First-principles data

TlTaKrCl6 (space group F-43m)
functional: an optimally tuned hybrid with spin-orbit coupling
calculated energy band gap: 5.18 eV

LiNi3O4 (space group Cmmm)
functional: r2SCAN+U
ρ: 5.82 g/cc
formation energy ΔE$_{cp}$ relative to the most competing phases: 15 meV per atom
N(E$_F$): 0.06 per eV per atom

BSeCl (space group Pnma)
functional: r2SCAN+rVV10
average volume per atom: 23.0 Å³/atom

MnPO$_3$F (space group P$\bar{3}$m1)
functional: r2SCAN+rVV10
ΔE$_f$: -2.47 eV per atom